We ran DFT (r2SCAN) on orthorhombic Cr3SiP [No. 63] and found that its electronic density of states near the Fermi level (within about 0.2 eV) is 0.949 states/eV per atom. When monoclinic ZnSb [No. 14] is calculated with r2SCAN+rVV10, the E_hull is 6 meV per atom, the cohesion energy is 2.29 eV atom⁻¹, the crystallographic density Dx is 6.18 g/cm³ and the formation energy with SOC is -0.048 eV atom⁻¹. In the lab, ZnSb (Pbca) shows a density of 6.33 g/cm³ (300 K) and a formation enthalpy of -14.6 kJ/mol, or -0.0757 eV/atom. When tetragonal VIr2Pt [No. 123] is calculated with DFT (r2SCAN), the net magnetization is 0.14 T and the P(EF) is 49 %. We ran r2SCAN+rVV10 on triclinic AsTe3 [No. 1] and found that its compression modulus is 21 GPa. When a (100)-oriented surface of paracostibite CoSbS (SbS termination above Co) is calculated with DFT (r2SCAN), the specific surface energy is 1.09 J m⁻². When monoclinic Pt3TeS5 [No. 8] is calculated with r2SCAN+rVV10, the electronic density of states near the Fermi level (within about 0.2 eV) is 0.071 states/eV per atom. When pyrochlore calcium pyroniobate (110) on top of pyrochlore gadolinium stannate (110) is calculated with r2SCAN+rVV10 with HSE06 band edges (remark: 4f levels left out), the barrier height for holes going from Ca2Nb2O7 to Gd2Sn2O7 is 1.14 eV and the barrier height for electrons going from Gd2Sn2O7 to Ca2Nb2O7 is -0.49 eV. When tetragonal CaHfNi2 [No. 123] is calculated with DFT (r2SCAN), the density of states at the Fermi level is 0.59 per eV per atom.